Computed values

cubic YF3 (Pm-3m, cubic) / DFT-PBE / cell volume V (Z = 1) 83.90 Å³
Na8SeS3 (Pm-3m) / AM05 / unit-cell volume (12 atoms) 291.8 Å³
tetragonal InBe2LiTe4 (I-4, tetragonal) / HSEsol / unit cell volume (Z = 2) 419.4 Å³
orthorhombic MoTi3Si8 (C222, orthorhombic) / DFT (LDA) / unit cell volume (24 atoms) 321.2 Å³